Computed values

Task: estimate the r2SCAN shifted to the HSE06 gap + SOC result for CaBi2O4 in Imma.
Answer: static index of refraction (electronic only) 2.48, optical dielectric constant 6.13, real refractive index (589 nm) 2.83, long-wavelength birefringence 0.102, optical anisotropy Δn (589 nm) 0.250 and photon energy at which the direct absorption coefficient reaches 1 μm⁻¹ 2.25 eV

Task: estimate the r2SCAN meta-GGA result for CaGeWO6 in P-31c (at 300 K).
Answer: cutoff frequency for 50% of the phonon heat transport in 100 nm grains 72 1/cm and cutoff frequency for 90% of the phonon heat transport in 100 nm grains 184 1/cm

Q: What does r2SCAN meta-GGA give for SrBi2HfO6 in R3?
A: The average Sr Bader charge is 1.61 e, the average Bi Bader charge is 1.89 e, the average Hf Bader charge is 2.66 e and the average O Bader charge is -1.34 e.

Task: estimate the r2SCAN meta-GGA result for CaMgAg2 in R-3m.
Answer: bulk modulus B 33 GPa

Task: estimate the r2SCAN+rVV10 result for Nb3VS8 in R-3m.
Answer: 11 component of the elastic stiffness tensor in Voigt notation 145 GPa, 12 component of the elastic stiffness tensor in Voigt notation 23.2 GPa, 13 component of the elastic stiffness tensor in Voigt notation 11.6 GPa, 33 component of the elastic stiffness tensor in Voigt notation 47.3 GPa, 44 component of the elastic stiffness tensor in Voigt notation 6.4 GPa and 14 component of the elastic stiffness tensor in Voigt notation -0.3 GPa

Q: What does r2SCAN + SOC give for NbV5Mn6 in Cmmm?
A: The m_orb(Nb) for M ∥ b is -0.022 μB and the orbital moment of Nb for c-axis magnetisation is -0.021 μB.

Q: What does r2SCAN meta-GGA give for a (1 0 0) slab of copper(II) tantalate (CuTa2O6) in P-1 (14.6 Å film) (remark: not the ground state)?
A: The γ_surf is 0.94 J/m2.

Q: What does r2SCAN meta-GGA give for La3Zn2Al in P4/mmm?
A: The logarithmic derivative of the magnetic moment with respect to volume is 5.53 and the B is 48.1 GPa.

Q: What does r2SCAN+rVV10 give for hexagonal Ti(0001) deposited on cubic La2Hf2O7(110)?
A: The shortest distance across the interface is 1.95 Å and the interfacial dipole is 2.33 eV.

Task: estimate the r2SCAN+U result for GdTi2O5 in Pbam.
Answer: B/G 2.24, P-wave velocity VP 6.61 km s⁻¹, speed of sound (transverse waves) 3.50 km s⁻¹, vm 3.91 km s⁻¹, T_Debye 509 K and minimum lattice thermal conductivity 1.4 W/m·K

Q: What does r2SCAN+U give for Sr6Mn2Fe2O13 in P4/mmm?
A: The bulk modulus B is 135 GPa.

Task: estimate the r2SCAN meta-GGA result for Rh6Zn5Sb in Immm.
Answer: density of states at the Fermi energy including spin-orbit interaction 0.30 per eV per atom

Task: estimate the r2SCAN+D3(BJ) result for NbPt2SSe5 in P3m1 (at 3 GPa).
Answer: density of states N(E) averaged over approximately EF ± 0.2 eV 0.308 states/eV per atom

Task: estimate the r2SCAN meta-GGA result for Pt4Cu in I4/m.
Answer: bulk modulus B 250 GPa

Task: estimate the r2SCAN+rVV10 with HSE06 band edges result for a bromine atom occupying a sulfur lattice site (Br_{S}) in Ta2Sb2S7 in Imm2 (site 4d at 0 0.39 0.58, in the growth that favours it most) (remark: further charges may be stable).
Answer: charge-state +1 formation energy (EF at the VB maximum) 0.95 eV and charge-state 0 formation energy (EF at the VB maximum) 1.59 eV

Task: estimate the r2SCAN meta-GGA result for CaMnAl11 in C2/m.
Answer: (ρλ)_max (worst transport axis) 30.0 ×10⁻¹⁶ Ω m²